First-principles data

Q: What does LDA give for YScGa2N4 in P2/m?
A: The cell volume V (8 atoms) is 86.46 Å³.

Task: estimate the MACE-MPA-0 (machine-learned potential) result for Ni7Cu2 in C2/m.
Answer: unit-cell volume (18 atoms) 200.7 Å³

Q: What does r2SCAN give for YScAgAu in F-43m?
A: The volume of the unit cell is 344.3 Å³ and the number of formula units Z is 4.

Task: estimate the r2SCAN result for BaMnCuAs2 in I-4m2.
Answer: unit-cell volume (10 atoms) 221.3 Å³ and volume per atom 22.13 Å³

Task: estimate the PBE result for anatase TiO2 in I41/amd.
Answer: unit cell volume (12 atoms) 140.7 Å³

Task: estimate the HSE06 result for β-cristobalite-type GeO2 in I-42d (remark: doubtful: two programs disagree under PBEsol).
Answer: unit cell volume 199.0 Å³, number of atoms in the cell 12 and volume per atom 16.58 Å³

Task: estimate the PBEsol result for Mg2SnHfO6 in R3.
Answer: unit cell volume (hexagonal axes, 30 atoms) 342.2 Å³

Task: estimate the PBEsol result for W3CrSi2C6 in P3m1.
Answer: conventional cell volume (Z = 1) 138.3 Å³

Task: estimate the r2SCAN result for KGaAsH in P3m1.
Answer: conventional cell volume 84.96 Å³ and number of atoms in the cell 4

Task: estimate the AM05 result for CaSO in Imm2.
Answer: conventional cell volume (6 atoms) 108.1 Å³ and volume per atom 18.02 Å³

Q: What does PBEsol give for PbB2O3F2 in Iba2?
A: The unit cell volume is 346.2 Å³ and the number of formula units Z is 4.

Q: What does PBE give for HfRuPtSi2 in I-4m2?
A: The unit cell volume (10 atoms) is 156.3 Å³.